Simulation summary

r2SCAN gives Zr2Ga (I4/mcm) a K0 of 112 GPa.
In the lab, unstrained URhAl (ZrNiAl type, P-62m) shows an ordered moment of 0.94 μB (for U, polarized neutron diffraction). optB88-vdW gives hexagonal URhAl (P-62m) (uniaxial ε_[0001] = +2.25%, ε⊥ = 0) a N(E) within ~0.2 eV of EF of 1.601 states/eV per atom, a spin polarization near the Fermi level of 50.28 % and a largest local magnetic moment (spin contribution) of 1.859 μB.
r2SCAN+U predicts that monoclinic Mn3Cr3Sn2O16 (Cm) has an elastic tensor component C46 of -2.6 GPa.
r2SCAN gives tetragonal EuOsIrSi2 (I-4m2) an imaginary part of the dielectric constant due to interband transitions at 0.5 eV of 44, an imaginary part of the dielectric constant due to interband transitions at 0.75 eV of 36, an imaginary part of the dielectric constant due to interband transitions at 1 eV of 20, an imaginary part of the dielectric constant due to interband transitions at 1.25 eV of 15, an imaginary part of the dielectric constant due to interband transitions at 1.5 eV of 12 and an imaginary part of the dielectric constant due to interband transitions at 2 eV of 13.
r2SCAN predicts that monoclinic Mg12Au2Ga5 (C2/m) has a D(EF) with spin-orbit interaction of 0.31 per eV per atom.
r2SCAN and r2SCAN+rVV10 gives monoclinic ZnSn2Se4 (C2) an ε∞ of 12.1, a lattice contribution to the permittivity ε_latt of 7.30, an index of refraction (n) of 3.48, a birefringence Δn of 1.647, a sub-bandgap reflectance of 0.306 and an electronic part of the polarisability (αel) of 37.5 Å³ per formula unit.
r2SCAN-L predicts that tetragonal Sr4ZnAu (P4/mmm) (remark: doubtful: it includes the strain energy of another functional's geometry) has an enthalpy of formation of -0.25 eV/atom.
HSE06 predicts that rhombohedral GeSi7 (R-3m) (ε_biax = +2.4% in the (0001) plane, all other strains zero) has a theoretical electronic band gap of 0.00 eV.
r2SCAN predicts that monoclinic Sc2Fe2Ga2C (C2/m) has a Sc 3d PDOS at EF (states/eV/Sc atom) of 0.43, a Fe 3d PDOS at EF (states/eV/Fe atom) of 0.55, a Ga 4s PDOS at EF (states/eV/Ga atom) of 0.022, a Ga 4p PDOS at EF (states/eV/Ga atom) of 0.27 and a C 2p PDOS at EF (states/eV/C atom) of 0.13.
r2SCAN+rVV10 gives Ba5AlAt5 (C2/m) an unscreened plasma frequency of 0.55 eV, a root mean square (RMS) electron velocity on the Fermi surface of 1.93 ×10⁵ m/s, a resistivity–mean free path product (ρλ) of 335 ×10⁻¹⁶ Ω m², a ħω_p,min of 0.49 eV, a maximum plasma energy ħω_p of 0.60 eV and a product of bulk resistivity and mean free path (ρ0λ) along the optimal axis of 292 ×10⁻¹⁶ Ω m².
r2SCAN predicts that hexagonal Ca3PdIn3Ge2 (P-62m) has an imaginary part of the dielectric constant due to interband transitions at 3 eV of 14 and an imaginary part of the dielectric constant due to interband transitions at 5 eV of 5.4.
r2SCAN with spin–orbit coupling predicts that monoclinic KNaZrSe3 (C2/c) has a valence-band spin-splitting energy of 0.00 meV, a spin-splitting parameter α of the valence band of 0.00 eV Å, a spin splitting of the conduction band of 0.00 meV and a conduction-band spin-splitting constant α of 0.00 eV Å.